Calculated properties

Task: estimate the r2SCAN meta-GGA result for CaV2Ir2 (I4/mmm).
Answer: sizes of spin moments (with spin-orbit coupling, V) 0.87 μB